Calculated properties

Tl5Ag in P4/mmm
functional: DFT-PBEsol
unit-cell volume: 157.7 Å³
number of formula units Z: 1

ZnNiBa2 in P63/mmc
functional: r²SCAN+rVV10
unit-cell volume: 279.0 Å³
number of atoms in the cell: 8
volume per atom: 34.88 Å³

AlGa2Ir3 in P4/mmm
functional: DFT (r2SCAN)
unit-cell volume: 82.26 Å³
number of formula units Z: 1

SnGa2MgN4 in I-42m
functional: DFT (r2SCAN)
unit-cell volume (16 atoms): 201.1 Å³

α-Mg3Bi2 in P-3m1
functional: DFT (r2SCAN)
unit-cell volume: 139.6 Å³
number of atoms in the cell: 5
volume per atom: 27.92 Å³

ZnCuP in F-43m
functional: DFT (r2SCAN)
unit-cell volume: 178.9 Å³
number of formula units Z: 4

Sn4SSeTe2 in Pmm2
functional: PET-OMat-S (machine-learned potential)
unit-cell volume: 238.4 Å³
number of formula units Z: 1

α-RbN3
functional: PET-MAD-S 1.6 (machine-learned potential)
unit-cell volume (Z = 4): 299.9 Å³

MgSiO3 post-perovskite in Cmcm
functional: rigid-ion Morse (force field)
unit-cell volume (Z = 4): 174.0 Å³

CsRhS2 in R-3m
functional: DFT (r2SCAN)
unit-cell volume (hexagonal axes, 12 atoms): 269.9 Å³

Ga2Mn3TiC2 in P3m1
functional: DFT (r2SCAN)
unit-cell volume (Z = 1): 94.56 Å³
volume per atom: 11.82 Å³

Co3Fe2Mn in C2/m
functional: MEAM (force field)
unit-cell volume: 136.7 Å³
number of formula units Z: 2

MgBa5 in Cmmm
functional: hybrid DFT (HSE06)
unit-cell volume (12 atoms): 689.5 Å³

Au2SbO3 in P-1
functional: r²SCAN+rVV10
unit-cell volume: 965.5 Å³
number of atoms in the cell: 72

Sc2Y2CSb2 in I4/mmm
functional: DFT (r2SCAN)
unit-cell volume (14 atoms): 316.3 Å³
volume per atom: 22.60 Å³

Ni4Fe in C2/m
functional: DFT-PBE
unit-cell volume: 110.5 Å³
number of atoms in the cell: 10

GaCuGe in F-43m
functional: vdW-DF3-opt2
unit-cell volume: 198.5 Å³
number of formula units Z: 4

Au4Ga2Sn5 in C2/m
functional: DFT (r2SCAN)
unit-cell volume: 495.9 Å³
number of atoms in the cell: 22

AgNO3 in R-3c
functional: hybrid DFT (HSE06)
unit-cell volume (hexagonal axes): 415.6 Å³
number of atoms in the cell: 30

CdHf2C in Cmcm
functional: DFT-PBEsol
unit-cell volume (16 atoms): 266.2 Å³
volume per atom: 16.64 Å³

Al3PAsSb in P3m1
functional: PBE+D3(BJ)
unit-cell volume: 143.1 Å³
number of formula units Z: 1

ordered W0.5Mo0.5O3 in Pmm2
functional: DFT-PBE
unit-cell volume (8 atoms): 115.3 Å³

CsRb2Na3Bi2 in R-3m
functional: PBEsol+D3(BJ)
unit-cell volume (hexagonal axes): 956.4 Å³
number of formula units Z: 3
volume per atom: 39.85 Å³

PtBa2O3 in Immm
functional: r²SCAN+rVV10
unit-cell volume: 208.6 Å³
number of formula units Z: 2